formula  symmetry  system  functional  E_m (Cu_i, lowest-barrier path, MLIP) [eV]
MgMnO3  R-3  ion: Cu, by: interstitial, directions: 1  a learned potential (on structures that it relaxed and DFT didn't)  2.46
manganese(II) titanate  R3c, #161  ion: Cu, by: interstitial, directions: 1  a learned potential (on structures that it relaxed and DFT didn't)  0.19